Calculations on Zn2P2Se6 (R-3) with a learned potential, harmonic, on a structure that the potential relaxed and DFT didn't yield an upper-to-lower edge frequency ratio of the lowest phonon band gap (machine-learning potential, 1 if no gap) of 1.06, a ZPE (MLIP) of 34.4 meV/atom and a vibrational entropy at 298 K from a machine-learning potential of 352 J/(mol K).